compound  symmetry  functional  result
Cd1 Cs1 F6 Sc1  P312, No. 149  mBEEF  unit-cell volume (9 atoms) 188.0 Å³
Ga2 Li1 Mg2  R$\bar{3}$m, No. 166  GGA-PBEsol  unit cell volume (hexagonal axes) 273.9 Å³; number of atoms in the cell 15; volume per atom 18.26 Å³